Q: What does r2SCAN+rVV10 with HSE06 band edges give for Cmc21 Bi2SiO5(100) on P-4m2 AlGaAs2(112) [zincblende (110)]?
A: The valence offset (film less substrate) is -2.50 eV.

Q: What does r2SCAN+rVV10 with HSE06 band edges give for cubic SrS (100) grown on tetragonal TaBO4 (110)?
A: The valence offset (film less substrate) is 3.99 eV and the conduction offset (film less substrate) is 2.11 eV.

Q: What does r2SCAN+rVV10 with HSE06 band edges give for cubic RbBr (100) grown on HfO2 (001) [Pbca]?
A: The valence offset (film less substrate) is 0.540 eV and the conduction offset (film less substrate) is -0.109 eV.

Q: What does r2SCAN+rVV10 with HSE06 band edges give for cubic CdSe (110) grown on tetragonal GeO2 (110)?
A: The valence offset (film less substrate) is 2.10 eV and the conduction offset (film less substrate) is -0.26 eV.

Task: estimate the r2SCAN+rVV10 with HSE06 band edges result for hexagonal MoS2 (0001) grown on tetragonal La2O2Te (103).
Answer: valence offset (film less substrate) -0.721 eV and conduction offset (film less substrate) -1.89 eV

Q: What does r2SCAN+rVV10 with HSE06 band edges give for HfO2 (001) [Pbca] grown on cubic Tl2PtCl6 (100)?
A: The valence offset (film less substrate) is -1.55 eV and the conduction offset (film less substrate) is 1.90 eV.

Q: What does r2SCAN+rVV10 with HSE06 band edges give for orthorhombic MgSiN2 (100) grown on orthorhombic BiTaO4 (110)?
A: The valence offset (film less substrate) is 1.65 eV and the conduction offset (film less substrate) is 3.03 eV.

Q: What does r2SCAN+rVV10 with HSE06 band edges give for tetragonal SnO2 (100) grown on orthorhombic RuP2 (010)?
A: The valence offset (film less substrate) is -1.96 eV and the conduction offset (film less substrate) is -0.15 eV.